r2SCAN+rVV10 gives R-3m CdCN2(11-20) on F-43m ScAuSn(110) a work of separation of 1.61 J/m², a shortest distance across of 2.09 Å and an interface dipole of -0.81 eV.
SevenNet-0 (machine-learned potential) predicts that Hf$_3$ZrNi$_4$Ga$_2$Sb$_2$ [C2] (uniaxial [001] strain of -1.2%) has a volume of 18 Å³ per atom.